First-principles data

crystal, space group, theory, result
thorium brannerite (Ti2ThO6), -, DFT (PBEsol), cell volume V 228.5 Å³; number of atoms in the cell 18
WP, P63mc, RPBE, cell volume V (4 atoms) 66.58 Å³; volume per atom 16.65 Å³
CdZn2S3, Cmc21, Stillinger-Weber (force field), cell volume V (24 atoms) 512.4 Å³
CuPtLa2N, P4/mmm, optB86b-vdW, cell volume V 99.39 Å³; number of formula units Z 1; volume per atom 19.88 Å³
TiSi, Cmmm, DFT (PBE), cell volume V (Z = 2) 58.45 Å³
Fe2SrSiO5, P212121, r²SCAN+U, cell volume V 472.0 Å³; number of atoms in the cell 36; volume per atom 13.11 Å³
Y4BS3, Cmmm, r²SCAN+SOC, cell volume V (16 atoms) 335.4 Å³
ZnBa3O4, R-3c, hybrid DFT (HSE06), "cell volume V (hexagonal axes, Z = 6) 893.3 Å³"